First-principles data

- AgGaTe2 (I-42d): r²SCAN+rVV10 m*_DOS,e 0.09 m0, DOS effective mass md* for holes 0.43 m0, minimum interband spacing to the next-higher band over near-edge electron states 1.27 eV, m*e along the lightest axis 0.09 m0, effective electron mass mn* in the direction of largest mass 0.10 m0, magnitude of the exchange splitting of the conduction band edge 0.00 eV
- HoTiSi (P4/nmm): r²SCAN ⟨q_Bader⟩(Ho) 1.40 e, ⟨q_Bader⟩(Ti) 0.85 e, ⟨q_Bader⟩(Si) -2.25 e
- C1 Mg1 N2 (R-3m), Sc at the Mg position, in the growth that favours it most: r²SCAN with HSE06 band edges (remark: further charges may be stable) formation energy with the Fermi level at midgap 1.52 eV
- yttrium bismuth oxide (Y3BiO3) (C2/m): r²SCAN energy above hull (E_hull) 36 meV/atom, atomisation energy per atom 6.36 eV atom⁻¹, crystal density 6.59 g/cm3, formation energy per atom including spin-orbit coupling -3.042 eV atom⁻¹